First-principles data

HSE run on Y4Si2O7S3 (I41/amd), P on Si's site finished: charge-state transition level (-/+) referenced to the VBM = 2.92 eV, charge-state transition level (-/+) under the CBM = 0.61 eV
r2SCAN+rVV10 shifted to the HSE06 gap run on strontium cadmium bismuth antimonide (Sr2CdBiSb) (Cmc2_1) finished: computed absorption onset energy minus bandgap = 0.14 eV, optical absorption edge at 10 μm⁻¹ (direct transitions only) = 1.89 eV, direct contribution to the absorption coefficient at 589 nm = 15 per μm, η_max of an ideal 0.5 μm thick solar cell (direct transitions only) = 20.7 %
r2SCAN+U+rVV10 run on KMnAsCl6 (P312) finished: Vzz(Cl) = 11.3 ×10²¹ V/m², electric field gradient asymmetry η at the chlorine nucleus = 0.73, unsigned quadrupole coupling constant (QCC) of Cl = 22.4 MHz, highest pure quadrupole resonance frequency of chlorine = 12.1 MHz
r²SCAN run on Ag2AlBO4 (I-4) (remark: signs depend on the cell's orientation) finished: EO coefficient r63 = 3.17 pm/V, EO coefficient r41 = 2.12 pm/V, EO coefficient r51 = -0.37 pm/V, EO coefficient r13 = 0.08 pm/V
r2SCAN+rVV10 run on C8H11BO4 (P-1) finished: energy above hull (E_hull) = 208 meV per atom, cohesive energy Ec = 4.86 eV/atom, density = 1.47 g cm⁻³
r2SCAN+D3(BJ)+SOC run on magnesium zirconium selenide (MgZrSe2) (P6_3/mmc), (10-10) surface, d_slab = 9.6 Å finished: vacuum work function = 3.83 eV
r²SCAN run on Mg-In compound MgIn2 (Cmcm) finished: distance between the nearest magnesium and indium atoms = 3.15 angstrom
PBEsol with the coupling to phonons run on Y2RhSi (Amm2) finished: Sommerfeld constant γ = 8.12 mJ/(mol K²)